Computed values

formula & symmetry & functional & vibrational entropy at 298 K (r2SCAN+U) [J/(mol K)] & wavenumber of the softest cell-doubling mode from r²SCAN+U (negative when imaginary) [cm-1] & first phononic bandgap edge ratio f$_{upper}$/f$_{lower}$ from r2SCAN+U (1 when there is no gap) & highest Γ-point phonon frequency without LO-TO splitting (r2SCAN+U) [cm-1] & r2SCAN+U most negative phonon frequency (0 if no imaginary modes) [cm-1] & lowest optical phonon frequency at Γ from r2SCAN+U (negative if imaginary) [cm-1] \\
\hline
CoAs$_2$O$_6$ & P$\bar{3}$1m & harmonic phonons (r²SCAN+U, with PBE+U's Born charges) & 129.6 & 89 & 1 & 742 & 0 & 178 \\
La$_7$Mo$_7$O$_{30}$ & R$\bar{3}$ & harmonic phonons (r²SCAN+U, with PBEsol+U's Born charges) & 928 & 43 & 1.04 & 877 & 0 & 63 \\
hexagonal FeInO$_3$ & - & harmonic phonons (r²SCAN+U, with PBE+U's Born charges) & 95.0 & 49 & 1 & 654 & 0 & 79 \\
Na5Cr(PO4)2F2 & P-3 & harmonic phonons (r²SCAN+U, with PBEsol+U's Born charges) & 358 & 55 & 1.05 & 1152 & 0 & 83 \\
beta-CrO(OH) & Pmn2$_1$ & harmonic phonons (r²SCAN+U, with PBEsol+U's Born charges) & 41.2 & 150 & 1.6 & 2427 & 0 & 223 \\
UV2O6 & P-31m & r²SCAN+U, harmonic & 167.4 & 76 & 1 & 540 & 0 & 185 \\